r²SCAN+D3(BJ) gives Li₂BiSbSe₄ in #10 a unit cell volume (Z = 1) of 185.0 Å³. DFT-LDA predicts that ScGaF₆ in #225 has a unit cell volume of 461.0 Å³ and a number of formula units Z of 4.